Computed values

DFT-r2SCAN gives Mg₆Ni₅Rh (space group Cmmm) a Mg–Ni nearest-neighbor distance of 2.60 Å and a Mg–Rh nearest-neighbor distance of 2.63 Å.
r2SCAN + spin-orbit coupling gives hole carriers in LuGaO₃ (space group P6₃/mmc) a thermopower at 600 K for a doping level of 1e+18 cm⁻³ of 708 μV K⁻¹, a thermopower at 600 K for a doping level of 1e+19 cm⁻³ of 510 μV K⁻¹, a thermopower at 600 K for a doping level of 1e+20 cm⁻³ of 315 μV K⁻¹ and a thermopower at 600 K for a doping level of 1e+21 cm⁻³ of 145 μV K⁻¹.